{"formula": "NNdOSr", "sg": "P4/mmm, tetragonal", "xc": "r2SCAN", "remark": "4f moments left out", "magnetic moment per atom [Bohr magnetons per atom]": 0.00}
{"formula": "NdSbTe", "sg": "P4/nmm, tetragonal", "xc": "PBEsol", "remark": "4f moments left out", "magnetic moment per atom [Bohr magnetons per atom]": 0.00}
{"formula": "B₂Co₂Sc", "sg": "I4/mmm, tetragonal", "xc": "PBE", "magnetic moment per atom [Bohr magnetons per atom]": 0.00}
{"formula": "chalcopyrite CuInTe₂", "xc": "HSE06", "magnetic moment per atom [Bohr magnetons per atom]": 0.00}
{"formula": "Cs2Au2Si", "sg": "Fd-3m", "xc": "PBE", "magnetic moment per atom [Bohr magnetons per atom]": 0.00}
{"formula": "Cl₆PtTc", "sg": "P1̄, triclinic", "xc": "r2SCAN+rVV10", "magnetic moment per atom [Bohr magnetons per atom]": 0.00}
{"formula": "Al₂O₆Te", "sg": "P3̄1m, trigonal", "xc": "r2SCAN", "magnetic moment per atom [Bohr magnetons per atom]": 0.00}
{"formula": "F₆K₂Ti", "sg": "P6₃mc, hexagonal", "xc": "HSE06", "magnetic moment per atom [Bohr magnetons per atom]": 0.00}